Computed values

Task: estimate the SevenNet-l3i5 (machine-learned potential) result for InBi [P4/nmm, tetragonal].
Answer: cell volume 125.6 Å³ and number of formula units Z 2

Task: estimate the r2SCAN+D3(BJ)-ATM result for Mg2CdZn3O6 [P31m, trigonal].
Answer: volume of the conventional unit cell 148.1 Å³ and number of atoms in the cell 12